DFT results

Q: What does r²SCAN give for the (001) surface of TaW2GeSi5 (P4/nmm)?
A: The work function is 4.55 eV.

Q: What does DD-r2SCANH give for a neutral F vacancy (site 3 of 6) in NiV2F12 (P-1) (45-atom cell) (remark: doubtful)?
A: The theoretical widest gap near the Fermi level is 3.609 eV.

Task: estimate the HSE result for MnRh2Al3 (P4/mmm) ((001)-plane biaxial strain: +1.5%).
Answer: lowest optical phonon at the zone centre (negative if imaginary) 106.8 cm⁻¹

Q: What does HSE give for MnTi3S8 (R-3m)?
A: The theoretical layer band gap is 0.56 eV.

Q: What does HSE06+SOC give for electrons as charge carriers in Zr3SiO8 (I-42m)?
A: The Seebeck coefficient at 900 K (doping 1e+18 per cm³) is -819 μV/K, the Seebeck coefficient at 900 K (doping 1e+19 per cm³) is -621 μV/K, the Seebeck coefficient at 900 K (doping 1e+20 per cm³) is -423 μV/K and the Seebeck coefficient at 900 K (doping 1e+21 per cm³) is -232 μV/K.

Q: What does r2SCAN+rVV10 give for Rb2NiWS4 (Fddd)?
A: The mean Bader charge (Rb) is 0.83 e, the mean Bader charge (Ni) is 0.35 e, the mean Bader charge (W) is 1.61 e and the mean Bader charge (S) is -0.91 e.

Task: estimate the r²SCAN result for B2 MnNi (Pm-3m).
Answer: net magnetic moment 2.40 μB per atom

Q: What does r²SCAN give for LaFeGeSi (P21/m)?
A: The shear modulus is 56.2 GPa, the Young's modulus is 139 GPa, the Poisson ratio is 0.24, the density is 6.43 g/cm³, the hydrostatic bulk modulus is 87.5 GPa and the universal anisotropy index is 0.42.

Q: What does r2SCAN+rVV10 give for LiSn2SbTe4 (P2/m)?
A: The electrons per atom (filled shells, Sn 5s) is 1.9, the band centre from the Fermi level (filled shells, Sn 5s) is -6.33 eV, the electrons per atom (filled shells, Sn 5p) is 2.0, the electrons per atom (filled shells, Sb 5s) is 1.9, the band centre from the Fermi level (filled shells, Sb 5s) is -9.30 eV and the electrons per atom (filled shells, Sb 5p) is 2.8.

Q: What does r²SCAN give for amorphous Hf81Ti19 oxide (remark: a learned potential made the glass)?
A: The static dielectric constant is 21.565.

Task: estimate the r2SCAN+rVV10 with HSE06 band edges result for an antimony vacancy defect in hexagonal antiperovskite Ba3SbN (remark: further charges may be stable).
Answer: transition level above valence band (+2/+1) 0.53 eV, transition level below conduction band (+2/+1) 0.91 eV and transition level below conduction band (+1/0) 0.01 eV

Q: What does r2SCAN+U+rVV10 give for ordered Cs0.5Rb0.5VCl4 (R-3)?
A: The mean electron effective mass is 18.00 electron masses.